Task: estimate the DFT-r2SCAN result for PrFe2Ge2 in No. 139 (remark: 4f moments left out).
Answer: log-log slope of magnetic moment versus volume 0.61 and bulk modulus 104 GPa

Task: estimate the r2SCAN+rVV10 and r2SCAN result for SrAu2SiSe4 in No. 23.
Answer: peak center of the strongest Raman line 193 cm-1, area percentage of the strongest Raman peak 46, Raman scattering efficiency of the most intense mode 3700 ×10⁻⁹ per cm per sr, Raman scattering efficiency integrated over the whole spectrum 7900 ×10⁻⁹ per cm per sr and average high-frequency dielectric constant ε_∞ 6.89

Task: estimate the r2SCAN+rVV10 result for a SrSn(111) (Cmcm)/Cr3Si(110) (Pm-3n) stack.
Answer: interface separation energy 2.52 J m⁻², smallest cross-interface atomic separation 2.64 angstrom and work function difference (SrSn minus Cr3Si) -0.78 eV

Task: estimate the DFT-r2SCAN result for Y3RhPd2 in No. 65 (remark: metallic, and in good metals electrons carry most of the heat).
Answer: bulk modulus divided by modulus of rigidity 2.92, v_l 4.40 km s⁻¹, v_t 2.13 km s⁻¹, average sound velocity 2.40 km s⁻¹, Debye temperature (Θ_D) 259 K and minimal lattice thermal conductivity (k_min) 0.64 W/m·K

Task: estimate the HSE06+SOC result for free carriers (electrons) in Gd2S3-type scandium(III) oxide.
Answer: 600 K Seebeck coefficient when doped to 1e+18 carriers per cubic centimeter -553 uV/K, 600 K Seebeck coefficient when doped to 1e+19 carriers per cubic centimeter -356 uV/K, 600 K Seebeck coefficient when doped to 1e+20 carriers per cubic centimeter -171 uV/K and 600 K Seebeck coefficient when doped to 1e+21 carriers per cubic centimeter -50 uV/K

Task: estimate the DFT-r2SCAN result for Cu substituting for Zn (site 1 of 2) in Cd2Zn3O5 in Imm2 (1 in 9).
Answer: total spin magnetic moment of the cell 1.003 Bohr magnetons and largest on-site spin moment 0.658 Bohr magnetons

Q: What does DFT-r2SCAN give for a slab cut parallel to the (110) plane of CaLaPdAu (t ≈ 10 Å, outermost Au atoms replaced with Cu)?
A: The workfunction is 2.60 eV.

Task: estimate the r2SCAN+rVV10 result for a NbIr3(111) (Pm-3m)/PtTe2(0001) (P-3m1) stack.
Answer: interface separation energy 1.90 J m⁻², smallest cross-interface atomic separation 2.59 angstrom and work function difference (NbIr3 minus PtTe2) 0.95 eV

Q: What does DFT-r2SCAN give for Co4SnSe8 in No. 216 (600 K)?
A: The median mean free path Λ of thermal energy carriers is 39 nm, the median velocity of the phonons responsible for heat conduction is 2.3 km s⁻¹ and the median τ of heat-carrying phonons is 16 ps.

Task: estimate the DFT-r2SCAN result for CaZn3Sn4O12 in No. 204.
Answer: effective mass of electrons 0.25 m₀

Task: estimate the DFT-r2SCAN result for Rh3Zn2Ga in P-3m1.
Answer: ΔE_f -0.60 eV per atom

Q: What does DD-RSH-CAM give for bismuth on the sulfur site (Bi_S) in BiScS3 in No. 11 (Wyck. 2e, frac. coords [0.73, 0.25, 0.97])?
A: The (+3/+1) transition level above the valence band is 0.88 eV, the (+3/+1) transition level below the conduction band is 1.14 eV, the (+1/0) donor level above the valence band is 0.90 eV, the (+1/0) donor level below the conduction band is 1.11 eV, the (0/−1) acceptor level above the valence band is 0.96 eV and the (0/−1) acceptor level below the conduction band is 1.06 eV.

Task: estimate the DFT-r2SCAN result for Ta2MoCr in P4/mmm.
Answer: ΔE_f -0.03 eV per atom

Task: estimate the DD-RSH-CAM result for Sn on In's site in InSbS3 in Pnma (remark: further charges may be stable).
Answer: (+1/−1) transition level above the valence band 1.99 eV and (+1/−1) transition level below the conduction band 0.25 eV

Task: estimate the r2SCAN+rVV10 result for difluorobenzene in No. 14.
Answer: mean C Bader volume 10.4 Å3, mean H Bader volume 6.2 Å3 and mean F Bader volume 15.3 Å3

Q: What does DFT-r2SCAN give for Sr2Pt4Sn3Sb in No. 115?
A: The ΔE_f is -0.84 eV per atom.

Task: estimate the DFT-r2SCAN result for AuAsOS in No. 4.
Answer: largest longitudinal piezoelectric stress constant 0.03 C/m2, max. longitudinal piezo coefficient d 3.7 pC/N, highest thickness coupling coefficient k_t² 0.1 %, largest effective e_31 of a substrate-clamped film 0.11 C/m2 and largest energy harvesting figure of merit e_31,f²/ε 0.16 GPa

Q: What does DFT-HSE06 give for hexagonal thulium(III) hydride in No. 165?
A: The Seebeck coefficient S of the undoped material at room temperature is 26 uV/K, the Seebeck coefficient S of the undoped material at 600 K is 20 uV/K and the Seebeck coefficient S of the undoped material at 900 K is 17 uV/K.

Q: What does r2SCAN+rVV10 with HSE06 band edges give for the Y2MoO6(110) (C2/c)/CuGaS2(103) (I-42d) interface?
A: The E_v(Y2MoO6) - E_v(CuGaS2) is -2.08 eV and the E_c(Y2MoO6) - E_c(CuGaS2) is -0.936 eV.

Q: What does r2SCAN+rVV10 give for Cu4HfTe4 in No. 121?
A: The modulus of rigidity is 29 GPa and the Young's modulus E is 76 GPa.

Q: What does DFT-r2SCAN give for LuCu2O4 in No. 15?
A: The modulus of rigidity is 75.7 GPa, the Young's modulus E is 200 GPa, the Poisson's ratio is 0.32, the density ρ is 8.27 g/cm³, the bulk modulus is 180 GPa and the elastic anisotropy index Aᵁ is 0.79.

Q: What does DFT-PBEsol give for CaIn2SnO6 in No. 146 (P = 12 GPa)?
A: The volume is 12.1 Å3/atom.

Q: What does DFT-r2SCAN give for CoTi3S6 in R-3?
A: The volume is 17.2 Å3/atom.

Q: What does DFT-r2SCAN give for BaMnPF(102) surface in No. 129 (MnF-terminated, with Ba beneath)?
A: The Mn surface-atom displacement along the outward normal, referenced to the slab center is -0.28 angstrom and the F surface-atom displacement along the outward normal, referenced to the slab center is 0.05 angstrom.

Q: What does PET-MAD-S 1.6 (machine-learned potential) give for CaTi2N3 in Immm?
A: The ΔE_f is -1.75 eV per atom.

Q: What does DFT-r2SCAN give for RhPt3Ga in Cmcm?
A: The principal component of the electric field gradient at the rhodium site is 2.46 ×10²¹ V/m², the principal component of the electric field gradient at the gallium site is -1.35 ×10²¹ V/m², the quadrupole asymmetry parameter for gallium is 0.94, the magnitude of the Ga quadrupole coupling constant is 5.57 MHz and the highest nuclear quadrupole resonance frequency of gallium is 3.17 MHz.

Task: estimate the PET-OMat-S (machine-learned potential) result for dihafnium nitride in No. 164 (remark: without LO-TO splitting).
Answer: highest-frequency Γ mode without LO–TO splitting 482 cm-1

Q: What does DFT-PBEsol give for Sc3HfPd4(11-20) surface in No. 166 (6.9-Å-thick slab)?
A: The workfunction is 3.70 eV.

Q: What does DFT-HSE06 give for tellurium replacing bromine (Te_Br) (next to 5 Cs and 1 Rb) in ordered Cs0.75Rb0.25Br in No. 65 (sublattice concentration 1/16)?
A: The unit-cell edge length a is 10.40 angstrom, the lattice parameter b is 14.60 angstrom, the c-axis length is 5.125 angstrom, the avg. dopant–NN distance (6 neighbors) is 3.784 angstrom and the lattice volume change on a per-atom basis is 1.564 %.

Q: What does r2SCAN+U shifted to the HSE06 gap give for LiSrCrF6 in No. 149?
A: The direct-transition absorption onset at α = 1 × 10⁴ cm⁻¹ is 6.10 eV, the calculated excess of the optical onset over the energy gap is 0.13 eV, the direct-transition absorption onset at α = 10 × 10⁴ cm⁻¹ is 8.61 eV, the coefficient of direct absorption for 589 nm light is 0.00 per μm and the maximum theoretical PV efficiency for a 0.5-micrometer-thick absorber (direct absorption only) is 0.0 %.

Q: What does DFT-r2SCAN give for La6AgBi5 in No. 12?
A: The average formation energy E_f for a vacancy set is 2.08 eV.

Q: What does DFT-r2SCAN give for CuCo5 in Cmmm?
A: The ΔE_f is 0.04 eV per atom.